Simulation summary

[r2SCAN meta-GGA] magnesium metaborate (MgB2O4) in No. 60, at 600 K: median MFP of heat-carrying phonons = 2.1 nm, median group velocity of heat-carrying phonons = 4.5 km s⁻¹, median τ of heat-carrying phonons = 0.50 ps
[r2SCAN meta-GGA] Mo2Mn3Fe in No. 194: ΔH_f = 0.14 eV atom⁻¹
[r2SCAN meta-GGA] Sr3Cu2Fe2O5Se2(0 0 1) slab in No. 139, top layer a half-occupied layer of Cu, then Se: direction-averaged surface stress (tensile positive) = -0.8 N/m
[r2SCAN meta-GGA] HfGa2 in No. 74: color coordinate L* = 78, CIELAB a* (+ red, − green) = 3, color parameter b* = -1, chroma C* = 3